tetragonal cadmium hafnium tin oxide (Cd2HfSnO6) [P4/mmm]
functional: GGA-PBE
cell volume V (10 atoms): 135.6 Å³

YNbO4 [P2/c]
functional: GGA-PBEsol
cell volume V (Z = 2): 144.2 Å³

Sr2NbInO6 [Fm-3m]
functional: PET-OMat-S+D3(BJ) (machine-learned potential)
cell volume V (Z = 4): 557.7 Å³
volume per atom: 13.94 Å³

monoclinic platinum nickel oxide (PtNiO4) [C2/m]
functional: PBE+D3(BJ)
cell volume V: 134.6 Å³
number of formula units Z: 2

V3Al [Pm-3n]
functional: GGA-PBEsol
cell volume V (8 atoms): 107.3 Å³

orthorhombic barium copper oxide (BaCu2O3) [Cmmm]
functional: SevenNet-0 (machine-learned potential)
cell volume V: 185.4 Å³
number of atoms in the cell: 12

Si6GeCSn4 [C2]
functional: HSE06 hybrid DFT
cell volume V: 541.9 Å³
number of atoms in the cell: 24
volume per atom: 22.58 Å³

tetragonal iron silicide (Fe5Si) [P4/mmm]
functional: r2SCAN meta-GGA
cell volume V: 69.17 Å³
number of atoms in the cell: 6

rhombohedral Pb3ZnSe3Te [R3m]
functional: r2SCAN meta-GGA
cell volume V (hexagonal axes, 24 atoms): 694.4 Å³

tetragonal tantalum titanium niobium nitride (TaTiNbN3) [I4mm]
functional: MACE-MPA-0 (machine-learned potential)
cell volume V (Z = 2): 125.5 Å³

cubic rubidium thallium ruthenium fluoride (Rb2TlRuF6) [Fm-3m]
functional: SevenNet-l3i5 (machine-learned potential)
cell volume V: 806.5 Å³
number of formula units Z: 4
volume per atom: 20.16 Å³

half-Heusler HfIrBi [F-43m]
functional: PET-OMat-S (machine-learned potential)
cell volume V (12 atoms): 269.7 Å³

monoclinic TiSeO5 [C2/c]
functional: GGA-PBEsol
cell volume V: 377.7 Å³
number of atoms in the cell: 28

orthorhombic ruthenium aluminum silicide (Ru6Al5Si) [Cmmm]
functional: r2SCAN meta-GGA
cell volume V: 313.4 Å³
number of atoms in the cell: 24
volume per atom: 13.06 Å³

hexagonal BaVSe3
functional: GGA-PBE
cell volume V: 255.9 Å³
number of atoms in the cell: 10
volume per atom: 25.59 Å³

orthorhombic ZnSiO2 [Ima2]
functional: r2SCAN meta-GGA
cell volume V: 473.4 Å³
number of formula units Z: 4

Mg17CdZn18Se18S18 [P3m1]
functional: r2SCANh
cell volume V (Z = 1): 1642 Å³

TiWO5 [Amm2]
functional: PET-OMat-S (machine-learned potential)
cell volume V (Z = 2): 188.2 Å³

tetragonal Fe-Rh-Zn-Cd compound FeRh4ZnCd2 [P4/mmm]
functional: MACE-MPA-0 (machine-learned potential)
remark: not the ground state
cell volume V (Z = 1): 123.4 Å³
volume per atom: 15.42 Å³

monoclinic Ag12PbMg5Ge6Se24 [C2]
functional: HSEsol
cell volume V: 2452 Å³
number of atoms in the cell: 96

ZrTi2O6 [C2]
functional: CHGNet 0.3.0 (machine-learned potential)
cell volume V (Z = 2): 392.2 Å³
volume per atom: 21.79 Å³

trigonal ordered Ga0.5Al0.5Sb [P3m1]
functional: DFT-LDA
cell volume V (12 atoms): 336.9 Å³

hexagonal vanadium nitride (V3N) [P6_322]
functional: r2SCAN meta-GGA
cell volume V: 90.85 Å³
number of formula units Z: 2

monoclinic Ag6AsPTe8 [Pm]
functional: GGA-PBEsol
cell volume V: 475.6 Å³
number of atoms in the cell: 16
volume per atom: 29.73 Å³

langasite-type La3Ga5HfO14
functional: r2SCAN meta-GGA
cell volume V (23 atoms): 307.7 Å³
volume per atom: 13.38 Å³

Sr2OTe [P4/nmm]
functional: r2SCAN+rVV10
cell volume V: 214.4 Å³
number of formula units Z: 2

tetragonal lead bismuth tantalum oxide (Pb2BiTaO6) [P4/mmm]
functional: GGA-PBE
cell volume V (10 atoms): 157.3 Å³

hexagonal Ag-Zn compound AgZn2 [P6_3/mmc]
functional: MACE-MPA-0 (machine-learned potential)
cell volume V (12 atoms): 186.9 Å³

OsAsP [Pmn21]
functional: r2SCANh
cell volume V (Z = 2): 94.38 Å³
volume per atom: 15.73 Å³

TaMoN [R3m]
functional: DFT-LDA
cell volume V (hexagonal axes, Z = 3): 110.6 Å³
volume per atom: 12.29 Å³

tetragonal ordered PdIn0.5Al0.5 [P4/mmm]
functional: WC
cell volume V: 62.84 Å³
number of atoms in the cell: 4

CeRu2Si2 [I4/mmm]
functional: BEEF-vdW
cell volume V: 172.2 Å³
number of atoms in the cell: 10